rVV10 run on α-calcium tetraborate finished: unit cell volume (Z = 8) = 961.0 Å³
PBEsol run on MnScSi (space group Pnma, no. 62) finished: unit cell volume (12 atoms) = 178.4 Å³
HSE06 run on As₂CuMn₂Na (space group I4₁md, no. 109) finished: unit cell volume (24 atoms) = 478.1 Å³
PBEsol+SOC run on SnTi₃ (space group Pm-3m, no. 221) finished: volume of the conventional unit cell = 69.52 Å³, number of atoms in the cell = 4
HSEsol run on RbSe₂Tb (space group R-3m, no. 166) finished: cell volume V (hexagonal axes) = 358.4 Å³, number of formula units Z = 3
r2SCAN run on AlB₄HfTa₂ (space group P6₃/mmc, no. 194) finished: conventional cell volume (Z = 2) = 183.5 Å³, volume per atom = 11.47 Å³
HSE06 run on Ir₅Ta₃ (space group Amm2, no. 38) finished: volume of the conventional unit cell = 244.2 Å³, number of formula units Z = 2
r2SCAN run on AgInLa₂Ru (space group P2₁/m, no. 11) finished: cell volume V (10 atoms) = 262.0 Å³
BEEF-vdW run on CoRh₂Ti₃ (space group P4/mmm, no. 123) finished: unit cell volume (Z = 1) = 87.13 Å³, volume per atom = 14.52 Å³
PBEsol run on HfPtGe (space group Pnma) finished: volume of the conventional unit cell (12 atoms) = 198.3 Å³
r2SCAN+rVV10 run on BrGaS (space group C2/m, no. 12) finished: unit-cell volume = 309.9 Å³, number of formula units Z = 4
PBEsol run on Sr4Hf3RuO12 (space group P4/mmm) (remark: doubtful) finished: cell volume V (Z = 1) = 266.1 Å³
PBEsol run on Zr2NbFe2 (space group Immm) finished: cell volume (Z = 2) = 164.6 Å³
r2SCAN+SOC run on AuPdSn (space group P4/nmm, no. 129) finished: volume of the conventional unit cell (Z = 2) = 113.0 Å³
r2SCAN+rVV10 run on Cu₄LaSi₄Y (space group Cmmm, no. 65) finished: unit cell volume (Z = 2) = 323.5 Å³
r2SCAN run on Cu₅ScY₄ (space group P4/mmm, no. 123) finished: volume of the conventional unit cell = 199.7 Å³, number of atoms in the cell = 10, volume per atom = 19.97 Å³
r2SCAN run on Ca₇O₁₂Ru₂Zn (space group R32, no. 155) finished: unit-cell volume (hexagonal axes) = 825.1 Å³, number of atoms in the cell = 66
PBEsol run on ZrTiNi2Ge2 (space group R3m) finished: conventional cell volume (hexagonal axes) = 279.5 Å³, number of formula units Z = 3
r2SCAN+U run on Cu₅O₄Rb₃ (space group P2₁/c, no. 14) finished: volume of the unit cell (Z = 4) = 992.6 Å³
r2SCAN run on CdGeK₂ (space group Cmcm, no. 63) finished: unit cell volume = 537.2 Å³, number of formula units Z = 4
PET-OMat-S (machine-learned potential) run on Ti3Ta2VN6 (space group Amm2) finished: unit cell volume (24 atoms) = 235.8 Å³
SCAN+rVV10 run on GaH₆Y (space group R-3m, no. 166) finished: unit cell volume (hexagonal axes) = 202.1 Å³, number of formula units Z = 3
vdW-DF-cx run on AgBa₂Rh (space group P6₃/mmc, no. 194) finished: unit cell volume (Z = 2) = 292.1 Å³
r2SCAN run on Cu2Pt (space group Cmcm) finished: volume of the conventional unit cell = 154.8 Å³, number of atoms in the cell = 12